[DFT-r2SCAN] Hf3MnCo2 (P4/mmm, no. 123): energy of formation = -0.28 eV per atom
[DFT-r2SCAN] RbPr(CO3)2 (C2/c): energy of formation = -2.28 eV per atom
[DFT-HSE06] Cs2Ag2SeTe (P-6m2): energy of formation = -0.78 eV per atom
[r²SCAN+U] Ti2RuO5 (P21/c, no. 14): energy of formation = -2.62 eV per atom
[DFT-r2SCAN] Sc5Hf3As8 (R-3m, no. 166): energy of formation = -1.44 eV per atom
[DFT-r2SCAN] PuAsOSe2 (Pccm, no. 49): energy of formation = -1.61 eV per atom
[r²SCAN+rVV10] Sc2Ge2TeF13 (P-1, no. 2): energy of formation = -3.17 eV per atom
[DFT-r2SCAN] Y2Rh4Zn2B (I4/mmm, no. 139): energy of formation = -0.71 eV per atom
[DFT-r2SCAN] Y3NbO7 (C2221, no. 20): energy of formation = -3.64 eV per atom
[r²SCAN+rVV10] Ge2Sb2Se5 (P-3m1): energy of formation = -0.23 eV per atom
[DFT-r2SCAN] CrIr2Sn (Fm-3m): energy of formation = -0.13 eV per atom
[DFT-r2SCAN] YMg4Pd (Cmcm, no. 63): energy of formation = -0.33 eV per atom
[DFT-r2SCAN] Rh2FeGe (P4/mmm, no. 123): energy of formation = -0.34 eV per atom
[rSCAN] Pb4Se3S5 (Cm, no. 8) (remark: doubtful: it includes the strain energy of another functional's geometry): energy of formation = -0.08 eV per atom
[r²SCAN+rVV10] RbKH (R-3m): energy of formation = -0.14 eV per atom
[DFT-r2SCAN] Sr3Au8Sn3 (Pnnm, no. 58): energy of formation = -0.60 eV per atom